| Crystal | Space group | System | Functional | Result |
|---|---|---|---|---|
| Zn3MgS4 | C2, monoclinic | - | r2SCAN, harmonic | r2SCAN first phonon gap ω_top/ω_bottom (no gap = 1) 1; E_ZPE (r2SCAN) 38.0 meV atom⁻¹; phonon entropy at 298 K calculated with r2SCAN 237.6 J/(mol K) |
| MnCoN2 | R3m, rhombohedral | - | r2SCAN, harmonic | r2SCAN first phonon gap ω_top/ω_bottom (no gap = 1) 1.14; E_ZPE (r2SCAN) 67.0 meV atom⁻¹; phonon entropy at 298 K calculated with r2SCAN 76.4 J/(mol K) |
| Sr3TeO4Br2 | Amm2, orthorhombic | - | r2SCAN, harmonic | r2SCAN first phonon gap ω_top/ω_bottom (no gap = 1) 1.04; E_ZPE (r2SCAN) 44.4 meV atom⁻¹; phonon entropy at 298 K calculated with r2SCAN 310 J/(mol K) |
| Ni2Se | Cmcm, orthorhombic | - | r2SCAN+rVV10, harmonic | r2SCAN first phonon gap ω_top/ω_bottom (no gap = 1) 1; E_ZPE (r2SCAN) 35.2 meV atom⁻¹; phonon entropy at 298 K calculated with r2SCAN 91.2 J/(mol K) |
| MnLaSbO6 | Pna2_1, orthorhombic | - | harmonic phonons (r2SCAN, with PBEsol+U's Born charges) | r2SCAN first phonon gap ω_top/ω_bottom (no gap = 1) 1; E_ZPE (r2SCAN) 69.9 meV atom⁻¹; phonon entropy at 298 K calculated with r2SCAN 158.4 J/(mol K); harmonic heat capacity CV at 298 K (r2SCAN) 168.3 J/(mol K); r2SCAN harmonic volumetric specific heat at 298 K 2.557 MJ/(m³·K) |
| Hf3N4 | R-3m, rhombohedral | - | r2SCAN, harmonic | r2SCAN first phonon gap ω_top/ω_bottom (no gap = 1) 1.02; E_ZPE (r2SCAN) 67.4 meV atom⁻¹; phonon entropy at 298 K calculated with r2SCAN 153.3 J/(mol K) |
| Zn3LiKO4 | Cm, monoclinic | element: K | r2SCAN, harmonic | r2SCAN first phonon gap ω_top/ω_bottom (no gap = 1) 1.02; E_ZPE (r2SCAN) 56.3 meV atom⁻¹; phonon entropy at 298 K calculated with r2SCAN 206.1 J/(mol K); r2SCAN K-projected mean phonon frequency ⟨ω⟩ 143 cm-1; r²SCAN average force constant of potassium 51 N/m; r2SCAN rms vibrational amplitude of K per Cartesian direction at 0 K 0.0571 Å |
| InCu2O4 | I4_1/a, tetragonal | - | harmonic phonons (r2SCAN, with PBEsol+U's Born charges) | r2SCAN first phonon gap ω_top/ω_bottom (no gap = 1) 1; E_ZPE (r2SCAN) 65.4 meV atom⁻¹; phonon entropy at 298 K calculated with r2SCAN 133.7 J/(mol K); harmonic heat capacity CV at 298 K (r2SCAN) 134.4 J/(mol K) |